Simulation summary

ordered CaHf0.5Zr0.5Te3 (space group P2_1/c) / PET-MAD-S 1.6 (machine-learned potential) / unit cell volume: 622.9 Å³ / number of atoms in the cell: 20